Simulation summary

| compound | space group | case | functional | remark | result |
|---|---|---|---|---|---|
| lithium hexafluorotantalate (LiTaF6) | Fm-3m | - | r2SCAN+D3(BJ)-ATM | - | lowest zone-center optical phonon frequency (negative if imaginary) -40.59 cm^-1; average high-frequency dielectric constant 1.997; mean long-wavelength refractive index 1.413; birefringence (n_e − n_o) 0.000 |
| Cd4ZnTe5 | R3m | - | Stillinger-Weber (force field) | - | lowest zone-center optical phonon frequency (negative if imaginary) 28.43 cm^-1 |
| Be1 Li1 P1 | P4/nmm | uniaxial [001] strain of -0.75% | DFT (PBEsol) | - | lowest zone-center optical phonon frequency (negative if imaginary) 195.8 cm^-1; Tr(κ_L)/3 at 300 K 10.46 W m-1 K-1; lattice contribution to the thermal conductivity normal to the c axis at 300 K 12.65 W m-1 K-1; directionally averaged lattice thermal conductivity at 300 K without isotope scattering 10.56 W m-1 K-1 |
| Ag5 Sn1 | P-62m | -2% (0001) biaxial strain | DFT (r2SCAN) | - | lowest zone-center optical phonon frequency (negative if imaginary) 57.11 cm^-1 |
| Rh7 W1 | Fm-3m | - | PET-MAD-S 1.6 (machine-learned potential) | - | lowest zone-center optical phonon frequency (negative if imaginary) 63.86 cm^-1 |
| Mg2Si | Fm-3m | at 6 GPa | DFT (r2SCAN) | - | lowest zone-center optical phonon frequency (negative if imaginary) 295.8 cm^-1 |
| Al1 Ga1 Te3 | Cc | biaxially strained by +2% in the (100) plane, cell otherwise fixed | DFT (r2SCAN) | - | lowest zone-center optical phonon frequency (negative if imaginary) 36.39 cm^-1 |
| Ge1 La2 Ni3 | P-6m2 | -1% (0001) biaxial strain | hybrid DFT (HSE06) | - | lowest zone-center optical phonon frequency (negative if imaginary) 73.33 cm^-1 |
| Cd1 O1 Se1 Sr1 | P63mc | at the lattice parameters of BaCdOSe | DFT (r2SCAN) | - | lowest zone-center optical phonon frequency (negative if imaginary) 33.62 cm^-1; average high-frequency dielectric constant 4.850; mean long-wavelength refractive index 2.202 |
| Cl1 Li2 O6 Sc1 | R-3 | - | DFT (PBEsol) | - | lowest zone-center optical phonon frequency (negative if imaginary) 153.6 cm^-1 |
| Mo1 Se3 Te1 V1 | P3m1 | - | rVV10 | - | lowest zone-center optical phonon frequency (negative if imaginary) 23.34 cm^-1 |
| Ag1 Zn2 Zr1 | Fm-3m | - | hybrid DFT (HSE06) | - | lowest zone-center optical phonon frequency (negative if imaginary) 123.4 cm^-1 |
| C3 Hf4 N2 Nb1 | R-3m | - | SevenNet-0 (machine-learned potential) | - | lowest zone-center optical phonon frequency (negative if imaginary) 62.66 cm^-1 |
| HfTi5C3 | P31m | - | PET-OMAD-S (machine-learned potential) | - | lowest zone-center optical phonon frequency (negative if imaginary) 172.8 cm^-1 |
| Cu1 Ir1 Mg1 Zn1 | Pmmm | - | SevenNet-l3i5 (machine-learned potential) | doubtful: it relaxed to a cell whose proportions differ from the given one's by over 8% | lowest zone-center optical phonon frequency (negative if imaginary) 84.39 cm^-1 |
| cadmium nitride (Cd3N2) | C2/m | at the lattice parameters of Ca3N2 | DFT (PBEsol) | - | lowest zone-center optical phonon frequency (negative if imaginary) -130.3 cm^-1 |